When orthorhombic K3Nb5O10 [Amm2] is calculated with GGA-PBEsol, the unit cell volume is 498.2 Å³ and the number of atoms in the cell is 36.

We ran GGA-PBEsol on Nb3ZnPt4 [I4/mmm] and found that its unit cell volume (16 atoms) is 248.8 Å³.

We ran MACE-MPA-0 (machine-learned potential) on orthorhombic HfZrN2 [Pmmn] and found that its unit cell volume is 95.52 Å³ and its number of formula units Z is 2.

We ran MEAM (force field) on trigonal PtCu [P3m1] and found that its unit cell volume (6 atoms) is 82.61 Å³.